Computed values

rVV10 predicts that SbRh3 [No. 221] has a cell volume (4 atoms) of 63.95 Å³.

MACE-MPA-0 (machine-learned potential) predicts that IrNi3 [No. 25] has a cell volume (4 atoms) of 47.85 Å³.

PBE gives MgP2O5F2 [No. 43] a cell volume (80 atoms) of 2227 Å³ and a volume per atom of 27.84 Å³.

r2SCAN gives NaTaSi2O7·3H2O [No. 1] a cell volume (40 atoms) of 388.0 Å³.